DFT results

(2 1 0)-oriented MoN4Ti3 surface (Pm-3m), TiMoN2 termination above Ti2N2 and, on the other side, Ti2N2 termination above TiMoN2 by DFT-r2SCAN -> γ_avg 1.98 J/m2, half the trace of the mean surface stress tensor (tensile positive) 1.8 N/m
(10-10)-oriented Co2Ga2Ge surface (P-3m1), Ge termination above CoGa and, on the other side, CoGa termination above CoGa by DFT-r2SCAN -> γ_avg 1.54 J/m2, half the trace of the mean surface stress tensor (tensile positive) 1.5 N/m